Computed values

BiMoO4 (102) (space group Cmcm, orthorhombic), O (out of BiMoO4) termination above BiMoO3 (out of BiMoO4) and BiMoO4 by DFT-r2SCAN → surface energy 0.81 J/m²